Calculated properties

* post-perovskite Al2O3: r²SCAN net magnetic moment 0.00 μB per formula unit
* CuO5Si2 in Ama2, no. 40: r2SCAN+D4 (remark: the magnetic order is undecided) total spin moment per formula unit 1.00 μB
* Cl7LuZr in C2/m, no. 12: GGA-PBE total spin moment 0.00 μB/formula unit
* BCuTe2 in P-3m1, no. 164: HSE06+D3 net magnetic moment 0.00 μB/formula unit